Calculated properties

Q: What does r²SCAN+rVV10 give for a MgAl₂O₄ (100) [Fd3̄m]/SrBi₂Ta₂O₉ (100) [Cmc2₁] stack?
A: The shortest distance across is 1.89 Å.

Q: What does r²SCAN+rVV10 give for I-42d SiO2(101) on I4/mcm TlInTe2(100)?
A: The shortest distance across is 2.34 Å.

Q: What does r²SCAN+rVV10 give for Fd-3m C(110) on I-42d CuAlS2(110)?
A: The shortest distance across is 1.83 Å.

Task: estimate the r²SCAN+rVV10 result for P213 CoSi(111) on Fm-3m ZrO2(111).
Answer: shortest distance across 1.94 Å and interface dipole 0.53 eV

Q: What does r²SCAN+rVV10 give for P41212 SiO2(100) on Fd-3m Si(111), fit 2?
A: The shortest distance across is 1.66 Å.

Q: What does r²SCAN+rVV10 give for a Pd₃S (001) [Cmcm]/LaNbO₄ (110) [C2/c] stack?
A: The shortest distance across is 2.16 Å and the interface dipole is 1.65 eV.

Task: estimate the r²SCAN+rVV10 result for a ZrMo₂ (111) [Fd3̄m]/Nb₂O₅ (100) [C2/c] stack.
Answer: shortest distance across 2.12 Å and interface dipole -1.35 eV

Q: What does r²SCAN+rVV10 give for a Pt (100) [Fm3̄m]/Mg₂NF (001) [I4₁/amd] stack?
A: The shortest distance across is 2.19 Å and the interface dipole is 2.51 eV.

Task: estimate the r²SCAN+rVV10 result for a Hf₅Al₃N (101̄0) [P6₃/mcm]/K₂Te (110) [Fm3̄m] stack.
Answer: shortest distance across 2.88 Å and interface dipole 2.87 eV

Task: estimate the r²SCAN+rVV10 result for a ZrRu (110) [Pm3̄m]/GaN (110) [F4̄3m] stack.
Answer: shortest distance across 2.34 Å and interface dipole 0.64 eV

Q: What does r²SCAN+rVV10 give for a Ta₃Al₂C (100) [P4₁32]/CaO (100) [Fm3̄m] stack?
A: The shortest distance across is 1.89 Å and the interface dipole is 3.17 eV.

Task: estimate the r²SCAN+rVV10 result for a NiSi (011) [Pnma]/AlGaN₂ (010) [Pmc2₁] [wurtzite (10-10)] stack.
Answer: shortest distance across 1.78 Å and interface dipole 0.64 eV

Q: What does r²SCAN+rVV10 give for a ThN (110) [Fm3̄m]/BaB₂O₄ (112̄0) [R3c] stack?
A: The shortest distance across is 2.48 Å and the interface dipole is 1.94 eV.

Task: estimate the r²SCAN+rVV10 result for a Ti₃SiC₂ (0001) [P6₃/mmc]/La₂SiO₅ (010) [P2₁/c] stack.
Answer: shortest distance across 1.95 Å and interface dipole 2.99 eV

Q: What does r²SCAN+rVV10 give for a PdTe (101̄0) [P6₃/mmc]/SrY₂O₄ (001) [Pnma] stack?
A: The shortest distance across is 2.08 Å and the interface dipole is 1.19 eV.

Task: estimate the r²SCAN+rVV10 result for a Ni₂Si (100) [Pnma]/SrH₂ (100) [Pnma] stack.
Answer: shortest distance across 1.51 Å and interface dipole 0.902 eV

Task: estimate the r²SCAN+rVV10 result for an In (101) [I4/mmm]/Bi₂Te₃ (0001) [R3̄m] stack.
Answer: shortest distance across 3.16 Å

Task: estimate the r²SCAN+rVV10 result for a ZrC (100) [Fm3̄m]/CaP (101̄0) [P6̄2m] stack.
Answer: shortest distance across 1.85 Å and interface dipole 0.485 eV

Q: What does r²SCAN+rVV10 give for a MnIr (112) [P4/mmm]/NiSi₃P₄ (101) [I4̄2m] stack?
A: The shortest distance across is 2.22 Å and the interface dipole is -1.11 eV.

Task: estimate the r²SCAN+rVV10 result for Fd-3m ZnGa2O4(100) on Fm-3m LaP(100).
Answer: shortest distance across 2.23 Å and interface dipole 2.24 eV

Q: What does r²SCAN+rVV10 give for a TiSb₂ (101) [I4/mcm]/ZrO₂ (001) [P4₂/nmc] stack?
A: The shortest distance across is 1.89 Å and the interface dipole is 0.271 eV.

Task: estimate the r²SCAN+rVV10 result for a Co₂AlSi₂ (112̄0) [P3̄m1]/PbZrO₃ (100) [Pbam] stack.
Answer: shortest distance across 1.73 Å and interface dipole 1.27 eV

Task: estimate the r²SCAN+rVV10 result for a Zr₃O (112̄3) [R3̄c]/GaSb (100) [F4̄3m] stack.
Answer: shortest distance across 2.77 Å and interface dipole -0.264 eV

Q: What does r²SCAN+rVV10 give for a PtSe₂ (0001) [P3̄m1]/Zn₂SnO₄ (001) [Imma] [spinel (100)] stack?
A: The shortest distance across is 2.44 Å.

Task: estimate the r²SCAN+rVV10 result for an Ag (111) [Fm3̄m]/BaMg₂P₂ (0001) [P3̄m1] stack.
Answer: shortest distance across 2.65 Å and interface dipole 1.32 eV

Task: estimate the r²SCAN+rVV10 result for a WN (0001) [P6̄m2]/CaCO₃ (0001) [R3̄c] stack.
Answer: shortest distance across 2.05 Å and interface dipole 1.72 eV

Q: What does r²SCAN+rVV10 give for Fm-3m Au(100) on I4/mmm Ba2PbO4(001)?
A: The shortest distance across is 2.21 Å and the interface dipole is 2.50 eV.

Task: estimate the r²SCAN+rVV10 result for a TbHg (100) [Pm3̄m]/CuAlO₂ (011̄2) [R3̄m] stack.
Answer: shortest distance across 2.25 Å and interface dipole -0.03 eV

Task: estimate the r²SCAN+rVV10 result for a Pt₂Si (101) [I4/mmm]/ZnS (110) [F4̄3m] stack.
Answer: shortest distance across 2.39 Å and interface dipole -0.251 eV

Q: What does r²SCAN+rVV10 give for a Ta₄N₅ (001) [I4/m]/KCl (100) [Fm3̄m] stack?
A: The shortest distance across is 2.83 Å and the interface dipole is 1.04 eV.

Task: estimate the r²SCAN+rVV10 result for a CuI (100) [F4̄3m]/Si (100) [Fd3̄m] stack.
Answer: shortest distance across 2.26 Å and interface dipole 0.631 eV

Q: What does r²SCAN+rVV10 give for P4/mmm NbRu(101) on Pm-3m RbCaF3(110), fit 4?
A: The shortest distance across is 2.05 Å and the interface dipole is 1.37 eV.